Calculations on La5Cu3 (space group P4/mmm) with r2SCAN meta-GGA yield a unit-cell volume (8 atoms) of 222.0 Å³ and a volume per atom of 27.75 Å³. Calculations on CaTi2O5 (space group Pmmn) with WC yield a unit-cell volume (16 atoms) of 200.9 Å³. Calculations on Y3PdCu2 (space group P4/mmm) with r²SCAN+rVV10 yield a unit-cell volume (6 atoms) of 124.4 Å³. With PET-OMat-S (machine-learned potential), we obtain for ZrFeZn5 (space group P4/mmm) a unit-cell volume (Z = 1) of 115.0 Å³. With MACE-MPA-0+D3(BJ) (machine-learned potential), we obtain for HfSnO4 (space group I41/a) a unit-cell volume (Z = 4) of 274.5 Å³ and a volume per atom of 11.44 Å³. With PET-MAD-S 1.6 (machine-learned potential), we obtain for Al4N3P (space group P-43m) a unit-cell volume of 100.8 Å³ and a number of formula units Z of 1. With DFT (PBEsol), we obtain for Hg3CdS2Se2 (space group Cmm2) a unit-cell volume of 432.5 Å³ and a number of formula units Z of 2. Calculations on BaSn (space group P63/mmc) with r2SCAN meta-GGA yield a unit-cell volume of 174.0 Å³, a number of formula units Z of 2 and a volume per atom of 43.50 Å³. With DFT (PBEsol), we obtain for Mg2Sc2MoWO8 (space group C2/m) (remark: not the ground state) a unit-cell volume of 318.2 Å³ and a number of atoms in the cell of 28. With r²SCAN+rVV10, we obtain for SrNiBi2 (space group C2/m) a unit-cell volume (16 atoms) of 434.7 Å³ and a volume per atom of 27.17 Å³. Calculations on SrIrGe3 (space group Fmm2) with PET-MAD-S 1.6 (machine-learned potential) yield a unit-cell volume of 405.0 Å³, a number of formula units Z of 4 and a volume per atom of 20.25 Å³. With r²SCAN+rVV10, we obtain for CrSBr (space group P42/mmc) a unit-cell volume of 254.9 Å³, a number of atoms in the cell of 12 and a volume per atom of 21.24 Å³. Calculations on C17H12O5 (space group P21) with r²SCAN+rVV10 yield a unit-cell volume of 624.2 Å³ and a number of formula units Z of 2. With r2SCAN meta-GGA, we obtain for Sc2Ni3PtGa2 (space group P3m1) a unit-cell volume of 119.8 Å³ and a number of formula units Z of 1. With DFT-LDA, we obtain for YSc2InN4 (space group P1) a unit-cell volume of 193.8 Å³ and a number of atoms in the cell of 16. Calculations on Ba2PbTiO6 (space group Fm-3m) with DFT (PBE) yield a unit-cell volume (Z = 4) of 582.5 Å³. With r2SCAN meta-GGA, we obtain for Y10Si6B (space group P-31m) a unit-cell volume (17 atoms) of 404.8 Å³. Calculations on W7Ir (space group C2/m) with HSE06 hybrid DFT yield a unit-cell volume (Z = 2) of 249.9 Å³. Calculations on BaTiP2O8 (space group P-3m1) with r2SCAN meta-GGA yield a unit-cell volume (Z = 1) of 169.4 Å³ and a volume per atom of 14.12 Å³. Calculations on Pb6HgZnSe8 (space group P2/m) with GFN1-xTB (tight binding) yield a unit-cell volume of 401.3 Å³ and a number of formula units Z of 1. With HSE06 hybrid DFT, we obtain for IrPt2Al2 (space group P-3m1) a unit-cell volume of 75.02 Å³, a number of atoms in the cell of 5 and a volume per atom of 15.00 Å³. Calculations on GaAl2As2P (space group Cm) with PET-OMAD-S (machine-learned potential) yield a unit-cell volume (Z = 2) of 263.6 Å³. Calculations on CoPuF6 (space group R-3) with r²SCAN+U yield a unit-cell volume (hexagonal axes, 24 atoms) of 367.4 Å³. Calculations on AgAlO2 (space group P63/mmc) with SOGGA11 yield a unit-cell volume of 89.78 Å³, a number of atoms in the cell of 8 and a volume per atom of 11.22 Å³. With SevenNet-0 (machine-learned potential), we obtain for PtPbBiO6 (space group P312) a unit-cell volume of 137.1 Å³, a number of atoms in the cell of 9 and a volume per atom of 15.24 Å³. Calculations on Ti4TaCo3 (space group P4/mmm) with r2SCAN meta-GGA yield a unit-cell volume (Z = 1) of 112.1 Å³. Calculations on TiFeSe2F2 (space group Pm) with rev-vdW-DF2 yield a unit-cell volume of 102.9 Å³ and a number of formula units Z of 1. Calculations on Ir4Co (space group I4/m) with HSE06 hybrid DFT yield a unit-cell volume of 137.4 Å³ and a number of formula units Z of 2. Calculations on rocksalt TaC (space group Fm-3m) with PET-OMAD-S (machine-learned potential) yield a unit-cell volume (Z = 4) of 87.53 Å³. Calculations on BaCu2Sn (space group R-3m) with r²SCAN+SOC yield a unit-cell volume (hexagonal axes) of 297.9 Å³, a number of atoms in the cell of 12 and a volume per atom of 24.82 Å³. Calculations on SiO2 (space group C2) with r2SCAN meta-GGA yield a unit-cell volume (Z = 8) of 409.6 Å³ and a volume per atom of 17.06 Å³. With r2SCAN meta-GGA, we obtain for LuOCl (space group P4/nmm) a unit-cell volume (6 atoms) of 98.04 Å³.